Computed values

r²SCAN predicts that GdHg3 [P63/mmc] has a cell volume per atom of 23.8 Å^3/atom.
HSE predicts that ordered Mg0.5Cd0.5Te [P1] has a calculated largest eigenvalue gap in the neighborhood of the Fermi level of 2.326 eV and a calculated occupied-unoccupied gap of 2.326 eV.
r²SCAN+SOC predicts that electron transport in niobium oxytribromide [P-421m] (remark: The electrons are so heavy that they may hop rather than move in bands, which the calculation assumes) has a Seebeck coefficient at 300 K and a carrier concentration of 1e+18 cm⁻³ of -683 uV/K, a Seebeck coefficient at 300 K and a carrier concentration of 1e+19 cm⁻³ of -485 uV/K, a Seebeck coefficient at 300 K and a carrier concentration of 1e+20 cm⁻³ of -288 uV/K and a Seebeck coefficient at 300 K and a carrier concentration of 1e+21 cm⁻³ of -106 uV/K.
r²SCAN+rVV10 with HSE06 band edges gives a substitutional Fe impurity at the In site (Fe_{In}) in indium(III) selenide [Cc] (site 4a at 0.03 0.26 0.5) a number of unpaired electrons per defect of charge 0 of 5 and a number of unpaired electrons per defect of charge -1 of 4.
r²SCAN predicts that the (111) surface of Ba2Ti3O8 [Pmmn] has a surface energy γ of 1.19 J/m^2.
r²SCAN+U gives CrTiSbO6 [P42nm] (at 300 K) a frequency at 50% cumulative lattice thermal conductivity of 89 cm⁻¹ and a frequency at 90% cumulative lattice thermal conductivity of 241 cm⁻¹.
r²SCAN gives the (11-1) surface of Ba3RuO6 [C2/m] (ending in O over BaRuO2) an E_vac − EF of 4.10 eV.
r²SCAN+rVV10 with HSE06 band edges gives F-43m GaSb(100) on P-4m2 CdZnTe2(001) [zincblende (100)], fit 4 (remark: not checked against measurements) a ΔEv (GaSb relative to CdZnTe2) of 0.48 eV and a ΔEc (GaSb relative to CdZnTe2) of -0.43 eV.
r²SCAN gives the (100) surface of Sc5Se4 [I4/m] an E_vac − EF of 2.97 eV.
r²SCAN gives Ag2Cr3NbS8 [P2/m] a largest on-site spin moment (sphere-integrated) of 2.70 μB.
r²SCAN predicts that a neutral Ca vacancy (V_{Ca}) in calcium molybdate [I41/amd] (48-atom cell) has a mean outward relaxation of the nearest neighbours around the defect of 0.100 Å and a largest host-atom relaxation distance of 0.113 Å.
r²SCANh gives Mg2CrNb2O8 [C2/c] a ΔHf of -2.83 eV/atom.
r²SCAN+rVV10 predicts that a film of Zr (0001) [P63/mmc] on FeBO3 (0001) [R-3c] has a shortest distance across the interface of 2.15 Å and an interface dipole Δ of -2.08 eV.
r²SCAN gives LuMn2Si2 [I4/mmm] a ΔHf of -0.61 eV/atom.
r²SCAN gives Cs7Au4F [C2/m] an interstitial electron count per f.u. of 0.13.
r²SCAN+U predicts that InVSbO6 [C2/c] has a ΔHf of -1.99 eV/atom.
r²SCAN predicts that TlBi2NbO6 [R3] has a shortest Nb–O bond length of 1.97 Å, a shortest Bi–O bond length of 2.11 Å and a shortest Tl–O bond length of 2.66 Å.
r²SCAN gives the Ti 2p level in Sc3TiO6 [P-1] (reference: titanium, in space group 194) an initial-state term of the binding energy shift ΔEB of 1.04 eV.
r²SCAN with HSE06 band edges predicts that an O interstitial (O_{i}) in Ba2ZnO3 [C2/c] (remark: further charges may be stable) has an E_ZPL (hole capture, initial charge -2) of 2.21 eV.
r²SCAN+rVV10 predicts that Tl2BiScS4 [P2/m] has a Bi-site Vzz of 3.25 ×10²¹ V/m², a Bi quadrupolar asymmetry parameter ηQ of 0.12, a Bi quadrupolar coupling magnitude of 33.1 MHz, a frequency of the uppermost Bi NQR line of 5.51 MHz, a Sc-site Vzz of 0.85 ×10²¹ V/m² and a Sc quadrupolar asymmetry parameter ηQ of 0.26.
r²SCAN+rVV10 gives α-HgI2 [P42/nmc] a total magnetic moment per atom of 0.00 μB/atom.
r²SCAN+rVV10 gives WMo3Te2Se6 [P3m1] (remark: without LO-TO splitting) a top zone-centre optical mode of 350 cm⁻¹.
r²SCAN+rVV10 gives K2PtCl6-type potassium hexahydridosilicate a crystal density of 1.64 g/cm³, a decomposition energy ΔEd (compound minus competing phases) of -90 meV/atom and a crystal binding energy relative to isolated atoms of 2.57 eV/atom.
r²SCAN predicts that CuHg2GaSe4 [Cm] has a crystal density of 6.917 g/cm³, a mean distance to the closest neighbouring atom of 2.473 Å, a lattice parameter along the a axis of 15.47 Å, a lattice constant b of 4.131 Å, a lattice constant c of 7.140 Å and an angle β between the conventional lattice vectors a and c of 116.5 deg.
HSE06+SOC predicts that the junction between Ge and ZnCdSe (Zn fraction 0.9375) grown on Al0.1875Ga0.8125As(110) has a ΔEv (Ge relative to Zn0.9375Cd0.0625Se) of 1.509 eV, a calculated band gap of Ge of 0.706 eV and a calculated band gap of Zn0.9375Cd0.0625Se of 2.234 eV.
MACE-MPA-0 (machine-learned potential) predicts that Ta2NbAsP2 [Amm2] has a min. optical phonon freq. at Γ (imag. as negative) of 88.16 cm⁻¹.
HSE gives BiPd2Se3 [P-3m1] a calculated bandgap of 0.00 eV.
strained cells' stresses (r²SCAN) predicts that KLiO [Cmce] (temperature: 300, bands: hse06, carriers: electrons, doping: 19) has a longitudinal elastic modulus (AMSET input) of 65 GPa.
HSE predicts that Rb3BaMg2F9 [P-3m1] has a calculated Eg^dir of 8.25 eV and a calculated band gap with SOC of 8.23 eV.
r²SCAN+rVV10 predicts that monolayer arsenene on Sb(0001) has an unrelaxed work of separation W_sep of 0.248 J/m^2, a sheet-to-surface distance of 3.34 Å, a contact work function of 4.18 eV and a vacuum level shift on adding the 2D layer of -0.0291 eV.
r²SCAN gives ScFe4Ru [F-43m] (remark: metallic, and in good metals electrons carry most of the heat) a Pugh's ratio B/G of 1.97, a longitudinal elastic wave velocity (vl) of 6.24 km/s, a shear wave velocity of 3.43 km/s, a Debye-averaged speed of sound of 3.83 km/s, a θ_Debye of 477 K and an amorphous limit of the lattice thermal conductivity of 1.3 W/mK.
r²SCAN gives the (01-12) surface of TaBe3 [R-3m] a surface energy γ of 2.93 J/m^2.